At the DFT-r2SCAN level, the (11-21) surface of Yb3Ge5 (space group P-62m) (remark: on the first side of (11−21), with the saddle 0.16 eV below the gas) shows a barrier to splitting gaseous NH3 in r2SCAN of 0.00 eV.